First-principles data

[DFT (PBEsol)] wurtzite CdTe (P63mc): conventional cell volume (Z = 2) = 137.5 Å³
[HISS+SOC] ScPtIn (P-62m): conventional cell volume (9 atoms) = 172.6 Å³, volume per atom = 19.18 Å³